Calculated properties

cubic CoPtAl [F-43m] by EAM (force field) => unit-cell volume 185.6 Å³, number of atoms in the cell 12
trigonal Cd5ZnO6 [P-3m1] by CHGNet 0.3.0 (machine-learned potential) => cell volume V 156.3 Å³, number of atoms in the cell 12
tetragonal RbBi2 [I41/amd] by PBE => unit cell volume 465.4 Å³, number of atoms in the cell 12, volume per atom 38.79 Å³
monoclinic indium germanate by MACE-MPA-0+D3(BJ) (machine-learned potential) => volume of the conventional unit cell 291.4 Å³, number of atoms in the cell 22, volume per atom 13.25 Å³
rhombohedral LaFe2BiO6 [R32] by PBEsol => volume of the unit cell (hexagonal axes, 30 atoms) 334.8 Å³
rhombohedral Ag2ZrCl6 [R-3] by r²SCAN+D3(BJ) => conventional cell volume (hexagonal axes) 652.7 Å³, number of formula units Z 3
monoclinic CaV4O6 [P21/m] by r²SCAN+U => unit-cell volume (Z = 2) 230.3 Å³, volume per atom 10.47 Å³
orthorhombic BaZrGe2O7 [Imma] by PBEsol => unit-cell volume (44 atoms) 516.6 Å³
tetragonal Fe2AsF3 [I-4m2] by r²SCAN+U => volume of the unit cell (12 atoms) 213.1 Å³
WHf2S2Se4 [C2] by rVV10 => unit cell volume 415.0 Å³, number of formula units Z 2, volume per atom 23.06 Å³
orthorhombic Mo2Sn3Pb [Fmm2] by r²SCAN+SOC => unit cell volume 509.3 Å³, number of formula units Z 4
rhombohedral AlNbCSi [R3m] by PBE => conventional cell volume (hexagonal axes, Z = 3) 160.5 Å³
calcium oxide (CaO) by r2SCAN => volume of the unit cell 111.2 Å³, number of formula units Z 4, volume per atom 13.90 Å³
alpha-manganese arsenide [P63/mmc] by rev-vdW-DF2 => cell volume (Z = 2) 61.96 Å³
CuHf3V8O24 [P-1] by HSE06 => unit cell volume (Z = 1) 471.6 Å³
monoclinic Pd3Pt3SiGe2 [Pm] by r2SCAN => unit cell volume 135.5 Å³, number of atoms in the cell 9, volume per atom 15.06 Å³